DFT results

Q: What does SevenNet-l3i5 (machine-learned potential) give for Cu2CdSiS2Se2 [Fmm2]?
A: The cell volume (32 atoms) is 681.0 Å³.

Q: What does PET-OMat-S (machine-learned potential) give for Hf6CoSe2 [P-62m]?
A: The cell volume (Z = 1) is 170.3 Å³.

Q: What does r²SCAN give for Sr2PdP2 [C2/m]?
A: The cell volume (Z = 4) is 476.4 Å³.

Q: What does GGA-PBEsol give for CsWSO6 [P312]?
A: The cell volume is 142.1 Å³ and the number of formula units Z is 1.

Task: estimate the PBE0 result for Ag2CuF6 [P21/c].
Answer: cell volume 248.2 Å³ and number of atoms in the cell 18

Task: estimate the EAM (force field) result for Ag3Cu [R-3m].
Answer: cell volume (hexagonal axes, Z = 6) 379.9 Å³ and volume per atom 15.83 Å³

Q: What does GGA-PBEsol give for CsNaGe2F6 [Pm]?
A: The cell volume is 231.8 Å³ and the number of formula units Z is 1.

Q: What does GGA-PBEsol give for FrLuS2 [R-3m]?
A: The cell volume (hexagonal axes) is 329.4 Å³ and the number of formula units Z is 3.

Q: What does MACE-MPA-0 (machine-learned potential) give for GeO2 [P6422]?
A: The cell volume (9 atoms) is 150.9 Å³.

Task: estimate the r²SCAN result for TiGe2O6 [C2/c].
Answer: cell volume 463.0 Å³, number of atoms in the cell 36 and volume per atom 12.86 Å³

Task: estimate the r²SCAN result for Li8ZrSnO8 [Amm2].
Answer: cell volume (Z = 2) 376.5 Å³ and volume per atom 10.46 Å³

Task: estimate the GGA-PBEsol result for PdPtOCl2 [C2/c].
Answer: cell volume 402.2 Å³ and number of formula units Z 4